| formula | symmetry | case | method | remark | result |
|---|---|---|---|---|---|
| Mg₅Pt₆Al | Immm, No. 71 | (001) facet, 12.4 Å slab | r2SCAN+SOC | doubtful: it includes the strain energy of another functional's geometry | surface energy γ 1.6 J/m² |
| La₂In₃Bi₃ | Pmmm, No. 47 | - | r2SCAN+rVV10 | - | N(E_F) with SOC 0.46 per eV per atom |
| Ba2CaTe3 | P-3m1 | K on Ba's site | r2SCAN+rVV10 with HSE06 band edges | further charges may be stable | zero-phonon line energy E_ZPL for capture of an electron by the defect with charge 0 1.97 eV; E_rel (e⁻ capture at q = 0) 0.35 eV; ⟨ħω⟩ (e⁻ capture, initial q = 0) 17 meV; lower limit of the Huang-Rhys parameter for electron capture at q = 0 21.1; classical barrier for electron capture by multiphonon emission at a center of charge 0 1.89 eV; peak photon energy emitted if electron capture by the 0 charge state is radiative 1.62 eV |
| NiMnNp₂S₅ | Cmc2₁, No. 36 | - | r2SCAN meta-GGA | - | formation energy from the elements -1.5 eV/atom |
| Sr₂TaN₃ | Cmc2₁, No. 36 | lithium incorporated on the strontium sublattice (Li_{Sr}) | DD-RSH-CAM | further charges may be stable | (0/−) level relative to the valence band maximum 1.11 eV; (0/−) level's depth below the conduction band minimum 2.77 eV |
| Sn₁₄RuTe₁₃ | R3̄, No. 148 | - | DFT (PBEsol) | - | V/N 29 Å³/atom |
| Sr₂MgPd₃Zn₄ | P4̄m2, No. 115 | - | r2SCAN meta-GGA | - | imaginary dielectric function ε_2 (interband only) at 3 eV 6.2; imaginary dielectric function ε_2 (interband only) at 5 eV 2.6 |
| amorphous Zr67La25Ta8 oxide | - | - | r2SCAN+rVV10 | a learned potential made the glass; this method failed its lab check; its conductivities tend to be low | Allen–Feldman thermal conductivity κ_AF at 300 K 0.895 W/mK; thermal diffusivity (300 K) 0.374 mm²/s |
| Sr₅Bi₂O₂ | P4/mmm, No. 123 | temp. 300 K | r2SCAN+rVV10 | - | upper cut-off frequency enclosing 50% of the integrated spectral thermal conductivity κ(ω) 48 cm-1; upper cut-off frequency enclosing 90% of the integrated spectral thermal conductivity κ(ω) 139 cm-1 |
| ordered In₀.₂₅Al₀.₇₅P₀.₇₅As₀.₂₅ | Pmm2, No. 25 | +1.5% biaxial strain parallel to (001), zero out-of-plane strain | DFT (PBEsol) | - | wavenumber of the lowest-lying optical phonon at the Brillouin zone centre (negative if imaginary) 71.76 cm-1; mean high-frequency relative permittivity 9.346; long-wavelength refractive index n_∞ averaged over polarisation directions 3.057 |
| Ba₅Ru₂O₁₀ | C222₁, No. 20 | - | r2SCAN meta-GGA | - | mean local plus induced spin moment per Ru atom 2.85 μ_B |
| RbGdSeS | P2/m, No. 10 | constrained to the CsGdSeS lattice | LDA+U+SOC | - | largest atomic spin magnetic moment 6.835 μ_B; magnitude of the largest atomic orbital magnetic moment 0.013 μ_B |
| MgAgAu₂ | I4/mmm, No. 139 | - | PBEsol + spin-orbit coupling | - | bulk resistivity at room temperature 5 micro-ohm cm |
| Ti2Fe2Ir2ZnAl | P-4m2 | - | r2SCAN meta-GGA | - | shear elastic modulus 91.1 GPa; elastic modulus 236 GPa; Poisson ratio 0.29; volumetric mass density 10.6 g/cm3; bulk modulus B 191 GPa; A^U 1.1 |
| RuBi₂ | C2/m, No. 12 | - | r2SCAN meta-GGA | - | closest interatomic contact involving ruthenium 2.712 Å |
| HfOsGe | P6̄2m, No. 189 | - | r2SCAN meta-GGA | - | formation energy from the elements -0.7 eV/atom |
| alpha-SrAl₂O₄ | - | - | the Bethe-Salpeter equation (on r2SCAN's bands) | - | BSE binding energy of the lowest singlet exciton 0.785 eV; energy of the lowest singlet exciton relative to the lowest triplet 129.0 meV; energy of the first non-dark singlet exciton relative to the lowest singlet 0.000 meV |
| Bi₂CoAlO₆ | R3, No. 146 | - | r2SCAN+U | - | effective mass of holes in the a–b plane 3.3 mₑ; c-axis hole mass m_h,c 0.98 mₑ |
| Y₂Pd₃P | Fmmm, No. 69 | - | r2SCAN meta-GGA | - | real part of the dielectric constant at a wavelength of 633 nm -4.8; imaginary part of the dielectric constant at a wavelength of 633 nm 21 |
| Pd₃Au₄In | Immm, No. 71 | - | r2SCAN meta-GGA | - | Pd 4d partial density of states at the Fermi level per eV per Pd atom 0.34; Au 5d partial density of states at the Fermi level per eV per Au atom 0.11; In 5s partial density of states at the Fermi level per eV per In atom 0.093; In 5p partial density of states at the Fermi level per eV per In atom 0.39 |
| Zr4Ru8SnGe3 | Pm-3m | on the lattice of Ti4Ru8SnGe3 | DFT (PBEsol) | - | computed VBM–CBM gap 0.0 eV |
| Mg₆MnS₈ | Fm3̄m, No. 225 | - | r2SCAN meta-GGA | - | largest sphere-integrated spin magnetisation 3.12 μ_B |
| SrAg₂Ge₂ | I4/mmm, No. 139 | (112) facet, Ge-terminated, with SrAg₂ beneath | r2SCAN meta-GGA | - | surface energy γ 0.8 J/m² |
| Ra3PbS4 | Pmmm | - | r2SCAN+rVV10 | - | V/N 33 Å³/atom |